Calculations on Sc3InO2 (Pmmn) with r²SCAN yield a stiffness matrix element C44 of 10.2 GPa, a stiffness matrix element C55 of 43.7 GPa and a stiffness matrix element C66 of 61.7 GPa. Calculations on Na2HPO4·H2O (P-1) with r²SCAN yield a stiffness matrix element C24 of 3.6 GPa, a stiffness matrix element C25 of 1.1 GPa, a stiffness matrix element C26 of -7.5 GPa, a stiffness matrix element C34 of 5.8 GPa, a stiffness matrix element C35 of -2.3 GPa and a stiffness matrix element C36 of -4.1 GPa. With r²SCAN, we obtain for Mg2InGa6 (Immm) a stiffness matrix element C44 of 40.7 GPa, a stiffness matrix element C55 of 12.9 GPa and a stiffness matrix element C66 of 20.7 GPa. With r2SCAN+U, we obtain for BaV3(BO3)4 (P1) a stiffness matrix element C24 of -25.0 GPa, a stiffness matrix element C25 of -9.4 GPa, a stiffness matrix element C26 of -34.8 GPa, a stiffness matrix element C34 of -37.6 GPa, a stiffness matrix element C35 of -32.9 GPa and a stiffness matrix element C36 of 8.4 GPa. With r²SCAN, we obtain for SmMo2SbO9 (C2/c) a stiffness matrix element C11 of 123 GPa, a stiffness matrix element C12 of 37.3 GPa, a stiffness matrix element C13 of 28.0 GPa, a stiffness matrix element C22 of 70.5 GPa, a stiffness matrix element C23 of 34.2 GPa and a stiffness matrix element C33 of 67.7 GPa. Calculations on Y4IrTe2Se (P2/m) with r2SCAN+rVV10 yield a stiffness matrix element C11 of 115 GPa, a stiffness matrix element C12 of 40.1 GPa, a stiffness matrix element C13 of 45.0 GPa, a stiffness matrix element C22 of 119 GPa, a stiffness matrix element C23 of 51.3 GPa and a stiffness matrix element C33 of 105 GPa. With r2SCAN+U, we obtain for Sr4LaFe4CrO15 (Cm) a stiffness matrix element C11 of 240 GPa, a stiffness matrix element C12 of 103 GPa, a stiffness matrix element C13 of 95.0 GPa, a stiffness matrix element C22 of 307 GPa, a stiffness matrix element C23 of 84.9 GPa and a stiffness matrix element C33 of 294 GPa. With r²SCAN, we obtain for Mg6Ag5Al (Immm) a stiffness matrix element C44 of 59.1 GPa, a stiffness matrix element C55 of 12.5 GPa and a stiffness matrix element C66 of 61.7 GPa.